First-principles data

## Cs2BaI4 [Imma, No. 74]
DFT-PBE results
net magnetic moment: 0.00 μB per formula unit

## Na6Li5Cu3SnTe9 [C2221, No. 20]
HSEsol results
net magnetic moment: 0.00 μB per formula unit

## PbBiTh4N4 [P-3m1]
r2SCAN+rVV10 results
net magnetic moment: 0.00 μB per formula unit

## KSn4Te5 [C2/m]
r2SCAN+rVV10 results
net magnetic moment: 0.00 μB per formula unit

## Li3AuRe4O8F16 [Pmm2, No. 25]
r2SCAN+rVV10 results
net magnetic moment: 0.00 μB per formula unit

## W2Re3Be [P63/mmc, No. 194]
DFT-r2SCAN results
net magnetic moment: 0.00 μB per formula unit

## CuNbF6 [R-3, No. 148]
DFT-r2SCAN results
net magnetic moment: 0.00 μB per formula unit

## CaMo2O4 [I41/amd]
r2SCANh results
net magnetic moment: 0.00 μB per formula unit

## L12 Pd3Fe
DFT-PBEsol results
net magnetic moment: 4.32 μB per formula unit

## EuCr4Tl8 [I4/mmm]
PBE+U results
net magnetic moment: 0.00 μB per formula unit

## Cd3Se2S [Cmc21, No. 36]
r2SCAN+rVV10 results
net magnetic moment: 0.00 μB per formula unit

## CsLi3Ni10Te2O18 [C2/m, No. 12]
r2SCAN+U results
remark: the magnetic order is undecided
net magnetic moment: 4.00 μB per formula unit